Within r2SCAN shifted to the HSE06 gap, zuktamrurite (iron diphosphide) is found to have a static refractive index n(0) of 3.79, an electronic contribution to the dielectric constant of 14.4, an index of refraction at 589 nm of 4.39, a birefringence in the long-wavelength limit of 0.209, a birefringence Δn at 589 nm of 0.716 and an E$_{onset}$ (direct absorption, α = 1/μm) of 2.06 eV.
Rb2NaTl3Br6 (C2/m) was studied in r2SCAN+rVV10, where its average electron effective mass equals 0.45 m_0.
Sc$_3$InO (Pm$\bar{3}$m) was studied in DFT (r2SCAN), where its Sc-site V$_{zz}$ equals -2.02 ×10²¹ V/m², its electric field gradient asymmetry η at the scandium nucleus equals 0.00, its Sc quadrupolar coupling constant C$_Q$ (absolute value) equals 10.7 MHz, its highest pure quadrupole resonance frequency of scandium equals 2.30 MHz, its In-site V$_{zz}$ equals 0.00 ×10²¹ V/m² and its O-site V$_{zz}$ equals 0.00 ×10²¹ V/m².
Fe2NiPt3 (P4/mmm) was studied in DFT (r2SCAN), where its absorptive part of the interband relative permittivity at 3 eV equals 14 and its absorptive part of the interband relative permittivity at 5 eV equals 6.2.